{"formula": "MgScB₄", "sg": "Pmma, #51", "case": "m/n superlattice, m = 2, n = 2", "xc": "r2SCAN", "near-Fermi-level density of states (DOS, window half-width ≈ 0.4 eV) [states/eV per atom]": 0.164}
{"formula": "D03 Fe3Ga", "sg": "Fm-3m", "case": "Hg substituting for Ga, 12.5% Hg", "xc": "AM05", "remark": "doubtful: the average over energy may be far from the value at the Fermi level itself, and can even change the other way", "near-Fermi-level density of states (DOS, window half-width ≈ 0.4 eV) [states/eV per atom]": 0.985, "spin polarization near E_F [%]": -32.47}
{"formula": "TaNb3W2C3", "sg": "P3m1", "case": "neutral Nb vacancy (site 3 of 3), 36-atom cell", "xc": "PBEsol", "near-Fermi-level density of states (DOS, window half-width ≈ 0.4 eV) [states/eV per atom]": 0.452}
{"formula": "Ba3Ru2ZnO9", "sg": "P-3m1", "case": "neutral Ru vacancy, 30-atom cell", "xc": "SCAN", "near-Fermi-level density of states (DOS, window half-width ≈ 0.4 eV) [states/eV per atom]": 0.645}
{"formula": "PtPd₂Zn", "sg": "Pmmm, #47", "xc": "HISS", "remark": "doubtful: it relaxed to a cell whose proportions differ from the given one's by over 8%", "near-Fermi-level density of states (DOS, window half-width ≈ 0.4 eV) [states/eV per atom]": 0.508}
{"formula": "Sr₂Ca₆IrPd", "sg": "Fm3̄m, #225", "xc": "HLE17", "near-Fermi-level density of states (DOS, window half-width ≈ 0.4 eV) [states/eV per atom]": 0.776}